Computed values

Formula, Symmetry, Theory, Remark, Result
a-Al0.6Si0.4O1.7/GaN gate stack, -, DFT (r2SCAN), a learned potential made the glass, insulator density 2.423 g cm⁻³; insulator ε_∞ 2.313
SnReCl6, No. 147, r²SCAN+rVV10, -, magnetic moment per atom 0.00 μB/atom